NbS2Cl2 (space group C2/m, #12) by r2SCAN+D4 => E_f -1.28 eV atom⁻¹
TaO2Br (space group P4/mmm, #123) by HSE06@PBE => calculated electronic band gap 3.04 eV
ZnBe2N2 (space group Amm2) by an optimally tuned hybrid (PBE-based, with a spin-orbit correction) => excess of the minimum direct energy gap over Eg as predicted by the optimally tuned hybrid 0.05 eV
ScInN2 (space group I-42d) by PBEsol => lowest zone-center optical phonon frequency (negative if imaginary) 131.8 1/cm, average electronic part of the relative permittivity 6.778, directionally averaged lattice thermal conductivity κL at 300 K 32.10 W/(m K), basal-plane (⊥ c) lattice thermal conductivity at T = 300 K 31.12 W/(m K), directionally averaged lattice thermal conductivity at 300 K without isotope scattering 32.21 W/(m K), directionally averaged long-wavelength refractive index 2.603